First-principles data

- Ba2SmInSe5 (Cmc21): AM05 unit cell volume 1076 Å³, number of formula units Z 4
- CaRuCuSi2 (I-4m2): r²SCAN volume of the conventional unit cell (Z = 2) 163.0 Å³, volume per atom 16.30 Å³